BiOCl [Pnma] was studied in PET-OMAD-S+D3(BJ) (machine-learned potential), where its conventional cell volume (Z = 4) equals 219.4 Å³.

rhombohedral BaAcPSe [R3m, #160] was studied in r²SCAN+rVV10, where its volume of the conventional unit cell (hexagonal axes) equals 403.6 Å³ and its number of atoms in the cell equals 12.